At the r²SCAN0 level, CRe2 (space group P63/mmc, No. 194) shows a unit cell volume of 67.62 Å³ and a number of atoms in the cell of 6.

According to LDA, CuInNi2 (space group P4/mmm, No. 123) has a conventional cell volume (4 atoms) of 49.17 Å³.

According to PBE, Ta4Nb2Si3 (space group I4/mcm) has a unit cell volume (36 atoms) of 586.8 Å³ and a volume per atom of 16.30 Å³.

According to PBEsol, O3ScY (space group R32, No. 155) has a conventional cell volume (hexagonal axes) of 384.7 Å³ and a number of atoms in the cell of 30.

According to r2SCAN, Cs3GaO3 (space group P21/c, No. 14) has a unit cell volume of 653.5 Å³ and a number of atoms in the cell of 28.

At the PBEsol level, CaRh3Zn2 (space group P6/mmm) shows a unit-cell volume of 99.12 Å³, a number of formula units Z of 1 and a volume per atom of 16.52 Å³.

At the PET-MAD-S 1.6 (machine-learned potential) level, bct Sn (space group I4/mmm) shows a cell volume V of 53.77 Å³ and a number of atoms in the cell of 2.

According to r²SCAN+rVV10, ClIn (space group P4/nmm, No. 129) has a cell volume V (4 atoms) of 116.8 Å³ and a volume per atom of 29.19 Å³.